| crystal | space group | method | ordinary refractive index at 589 nm | refractive index at 589 nm for light polarized along c |
|---|---|---|---|---|
| ordered Na$_{0.5}$Li$_{0.5}$GaSe$_2$ | I$\bar{4}$, tetragonal | r²SCAN+rVV10 shifted to the HSE06 gap | 2.43 | 2.41 |